DFT results

Q: What does r2SCAN+rVV10, with independent particles give for Sr2Au9Zn3 (C222, orthorhombic)?
A: The film extinction coefficient at 193 nm is 1.40, the real part of the film's complex refractive index at 193 nm is 1.26 and the thickness giving an optical density (OD) of 3 at a wavelength of 193 nm is 79 nm.

Task: estimate the r2SCAN, with independent particles result for LaOs2B2 (Fddd).
Answer: film extinction coefficient at 193 nm 1.90, real part of the film's complex refractive index at 193 nm 2.10 and thickness giving an optical density (OD) of 3 at a wavelength of 193 nm 55 nm

Task: estimate the r2SCAN with the gap of HSE06, with independent particles result for antifluorite dipotassium monoxide.
Answer: film extinction coefficient at 193 nm 0.01 and real part of the film's complex refractive index at 193 nm 1.55

Q: What does r2SCAN, with independent particles give for Fe8Co2Ga (C2/m, monoclinic)?
A: The film extinction coefficient at 193 nm is 1.48, the real part of the film's complex refractive index at 193 nm is 1.30 and the thickness giving an optical density (OD) of 3 at a wavelength of 193 nm is 75 nm.

Q: What does r2SCAN, with independent particles give for TaW (Fd-3m, cubic)?
A: The film extinction coefficient at 193 nm is 3.56, the real part of the film's complex refractive index at 193 nm is 1.63 and the thickness giving an optical density (OD) of 3 at a wavelength of 193 nm is 29 nm.

Q: What does r2SCAN, with independent particles give for ZrNi4In (F-43m)?
A: The film extinction coefficient at 193 nm is 1.85, the real part of the film's complex refractive index at 193 nm is 1.11 and the thickness giving an optical density (OD) of 3 at a wavelength of 193 nm is 60 nm.

Q: What does r2SCAN, with independent particles give for Ni2Sc8N8H (C2/m)?
A: The film extinction coefficient at 193 nm is 1.52 and the real part of the film's complex refractive index at 193 nm is 2.24.